Calculated properties

With r²SCAN with HSE06 band edges, we obtain for the N<sub>Al</sub> defect in ordered Ga<sub>0.25</sub>Al<sub>0.75</sub>N (space group P-43m) an unpaired electron count at charge +2 of 0.00, an unpaired electron count at charge +1 of 1, an unpaired electron count at charge 0 of 0.00, an unpaired electron count at charge -1 of 1 and an unpaired electron count at charge -2 of 0.00.

With DFT-r2SCAN, we obtain for Co<sub>4</sub>HfP<sub>2</sub> (space group P4<sub>2</sub>/mnm) an abs(m<sub>spin</sub>) on Co (SOC) of 1.13 Bohr magnetons.

With r²SCAN+rVV10, we obtain for an α-Ti<sub>3</sub>SiC<sub>2</sub>(0001)/cuprite Cu<sub>2</sub>O(111) stack (remark: this method failed a lab check: work of separation) an ideal work of separation of 5.46 J m-2.

With r²SCAN with HSE06 band edges, we obtain for the Va<sub>Nd</sub> defect in Nd<sub>10</sub>S<sub>19</sub> (space group P4<sub>2</sub>/n) (8g site at (0.06, 0.15, 0.9), under growth conditions most favorable to the defect) a ΔE<sub>f</sub>(q = -3) with the Fermi energy at the VBM of 3.87 eV.

With DFT-r2SCAN, we obtain for WRh3 (space group Pmmn) a real permittivity ε′ at 633 nm of 14 and an imaginary relative permittivity (2nk) at 633 nm of 41.

Calculations on GeNi<sub>7</sub> (space group Fm-3m) with r²SCAN+DMFT at 600 K with a fixed double counting, paramagnetic yield a DMFT bandgap E<sub>g</sub> in the PM phase of 0.0 eV, a maximum instantaneous local moment along a single axis (DMFT) of 1.02 Bohr magnetons and a largest PM-state long-lived site magnetic moment along one axis calculated with DMFT of 0.23 Bohr magnetons.

Calculations on Cl<sub>5</sub>OPaRb<sub>2</sub> (space group I4mm) with r²SCAN+rVV10 shifted to the HSE06 gap yield a RI (long-wavelength limit) of 1.69, an optical dielectric constant of 2.87, a n(589 nm) of 1.72, a zero-frequency electronic birefringence Δn(0) of 0.016, a birefringence at 589 nm of 0.014 and a ν<sub>d</sub> of 41.

Calculations on CsS<sub>3</sub>SiTl (space group P-1) with DFT-HSE06 yield a calculated energy gap of 3.29 eV.